Sc<sub>3</sub>Zr<sub>2</sub>Ag [No. 123] by r2SCAN meta-GGA → spectral reflectance R(λ) at 450 nm 53 %, spectral reflectance R(λ) at 550 nm 55 %, spectral reflectance R(λ) at 633 nm 56 %, spectral reflectance R(λ) at 650 nm 56 %
LiCrSiO<sub>4</sub> [No. 91], element: Li, temperature: 1000, vacancies: 4 by PET-OMat corrected by r2SCAN+U, by classical dynamics → log₁₀ Li-ion conductivity (or upper bound) at 1000 K with 4% Li vacancies from MD with a DFT-corrected potential -1.19 S/cm, E<sub>a</sub> for Li diffusion (4% Li-site vacancies, DFT-corrected MLIP-MD) 0.35 eV
KCa<sub>4</sub>(BO<sub>3</sub>)<sub>3</sub> [No. 40], interstitial O (O<sub>i</sub>) by HSE06 hybrid DFT (remark: further charges may be stable) → transition level ε(0/2-) measured from the VBM 2.49 eV, transition level ε(0/2-) measured down from the CBM 4.00 eV
MgTe [R-3m], neutral He interstitial, 28-atom cell, Mg-rich by vdW-DF3-opt2 (remark: doubtful: it includes the strain energy of another functional's geometry) → E<sub>form</sub> 0.3 eV
2H-MoS2 [P63/mmc], Mo vacancy, in the growth that favours it most by r2SCAN+rVV10 with HSE06 band edges → formation energy at the VBM for charge state +2 5.13 eV, formation energy at the VBM for charge state +1 4.93 eV, formation energy at the VBM for charge state 0 4.64 eV, formation energy at the VBM for charge state -2 5.71 eV, formation energy at the VBM for charge state -3 7.17 eV, formation energy at the VBM for charge state -4 9.04 eV
TmPO4 [I41/amd], at 300 K by r2SCAN meta-GGA → 100 × F<sub>cubic</sub>/F<sub>harmonic</sub> at classical thermal displacements 12, Γ<sub>4ph</sub> as a percentage of Γ<sub>total</sub> for heat-carrying phonons 5, percentage contribution of tunneling to thermal conductivity 2
Ta<sub>2</sub>NbIr [No. 225] by HSE12s (remark: without LO-TO splitting) → maximum zone-center phonon frequency (no LO-TO splitting) 249 cm^-1
Ba<sub>3</sub>ZnP<sub>3</sub> [No. 64] by HSE06 hybrid DFT → computed bandgap 0.0 eV
ZnSe [No. 160] by r2SCAN meta-GGA → dominant Raman mode frequency 202 cm^-1, area % of the strongest Raman peak 35, scattering efficiency of the strongest Raman line 9.1 ×10⁻⁹ per cm per sr, sum of the scattering efficiencies of all Raman lines 26 ×10⁻⁹ per cm per sr, average electronic dielectric constant 6.33; vs measured: ZnSe (F-43m): electronic permittivity 6.1 (300 K)
KBa2TcO6 [P21/c] by r2SCAN meta-GGA → effective hole mass parallel to b 3.8 m_0, hole eff. mass (10° from a) 9.3 m_0, hole effective mass at 10° from the c* axis 19 m_0
CaScO(BO<sub>3</sub>) [No. 62], at T = 300 K by r2SCAN meta-GGA → median free path ℓ of the phonons that carry heat 8.4 nm, v<sub>median</sub> of heat-carrying phonons 3.4 km s⁻¹, median lifetime of heat-carrying phonons 2.3 ps
CuCrO2 [Cmcm] by vdW-DF-cx+U → computed bandgap 2.4 eV; vs measured: CuCrO2 (R-3m): band gap 3.2 eV
Ta<sub>3</sub>VMn<sub>4</sub>Co<sub>8</sub> [No. 221], biaxial ε<sub>∥</sub> = +0.5%, (111) plane by DFT (PBEsol) → volume 12 A^3/atom
cubic ruthenium aluminide (100)/cubic cobalt(II) oxide (100) stack by r2SCAN+rVV10 (remark: this method failed a lab check: work of separation) → work of separation (WoS) 3.74 J m⁻²
Sc<sub>3</sub>RhZn<sub>2</sub> [No. 65] by r2SCAN meta-GGA → Sc-3d N(E<sub>F</sub>) per eV per Sc atom 0.75, Rh-4d N(E<sub>F</sub>) per eV per Rh atom 0.32, Zn-3d N(E<sub>F</sub>) per eV per Zn atom 0.015
Ca<sub>3</sub>C<sub>3</sub>S [No. 8] by r2SCAN meta-GGA → average partial charge on calcium by Bader partitioning 1.47 e, average partial charge on carbon by Bader partitioning -0.96 e, average partial charge on sulfur by Bader partitioning -1.52 e
SnO [No. 64] by r2SCAN+rVV10 (remark: has imaginary modes; without LO-TO splitting) → maximum zone-center phonon frequency (no LO-TO splitting) 572 cm^-1
Nb<sub>3</sub>W [No. 225] by r2SCAN meta-GGA → shear elastic modulus 37 GPa, E 105 GPa
tetragonal tetrapalladium sulfide (110)/hexagonal ruthenium(0001) stack by r2SCAN+rVV10 → work of separation (WoS) 4.24 J m⁻², minimum interfacial distance 2.67 Å, contact potential -0.448 eV
Pd7In [I4/mmm], (001) surface by r2SCAN meta-GGA → E<sub>surf</sub> 1.6 J m⁻²
Hf<sub>2</sub>Co<sub>3</sub>Sn<sub>2</sub> [No. 160] by r2SCAN meta-GGA → bulk modulus K 147 GPa
Hf2V4Ga3N3 [C2/c] by r2SCAN meta-GGA → DOS at E<sub>F</sub> with SOC 0.41 per eV per atom
Ca<sub>2</sub>Mg<sub>5</sub>As<sub>3</sub>N<sub>2</sub> [No. 139] by r2SCAN meta-GGA → volume 18 A^3/atom
Zn2Ge3O8 [P4332], (210) surface, ending in O (out of 4 O) over O, half a plane of Zn, Ge2O3, 3 O (out of 4 O) and 2 Zn by r2SCAN meta-GGA → energy of filled surface states above the top of the valence band 1.52 eV, offset of the empty surface band minimum below the bulk CBM 0.12 eV, directionally averaged tensile surface stress 0.5 N/m
Cs2SnI6 [Fm-3m] by HSE06 + SOC → n<sub>i</sub> at 600 K 7.8e+16 per cm³, n<sub>i</sub> at 900 K 1.3e+18 per cm³
La<sub>2</sub>MnSnO<sub>6</sub> [No. 148] by r2SCAN+U → electron effective mass for density of states calculations 0.69 m_0, N<sub>c</sub> at 300 K 1.4e+19 per cm³, gap to the next-higher conduction band in the same spin channel 0.18 eV, valence-band hole effective mass 1.5 m_0, density of states effective mass of holes 2.9 m_0, hole effective density of states (Nv) at 300 K 1.2e+20 per cm³
BaIrAsO<sub>6</sub> [No. 149] by MACE-MPA-0+D3(BJ) (machine-learned potential) → Voigt–Reuss–Hill shear modulus 34.79 GPa, Young's modulus (Voigt–Reuss–Hill average) 93.12 GPa, second-order elastic constant C<sub>11</sub> 175.9 GPa, second-order elastic constant C<sub>12</sub> 94.72 GPa, second-order elastic constant C<sub>13</sub> 59.24 GPa, second-order elastic constant C<sub>33</sub> 118.2 GPa
BaZn(SeO<sub>3</sub>)<sub>2</sub> [No. 14], (010) surface by r2SCAN+rVV10 → E<sub>surf</sub> 0.5 J m⁻²
Rb<sub>2</sub>PbZn<sub>2</sub>Se<sub>4</sub> [No. 12] by r2SCAN+rVV10 → n(Rb 4p) per atom summed over filled states 6.0, centroid of the occupied Rb 4p PDOS (E<sub>VBM</sub> = 0) -11.24 eV, n(Pb 6s) per atom summed over filled states 2.0, centroid of the occupied Pb 6s PDOS (E<sub>VBM</sub> = 0) -7.06 eV, n(Pb 6p) per atom summed over filled states 1.6, n(Zn 3d) per atom summed over filled states 10
Ag<sub>4</sub>HgI<sub>6</sub> [No. 9] by r2SCAN meta-GGA → shear elastic modulus 5 GPa, E 14 GPa
Fm-3m Ir(110) on P21/m PbTi3O7(100) by r2SCAN+rVV10 → minimum interfacial distance 1.92 Å, interface dipole potential 1.71 eV
KNaFe<sub>2</sub>Br<sub>8</sub> [No. 147] by r2SCAN+U+rVV10 → average electron effective mass 31.00 m_0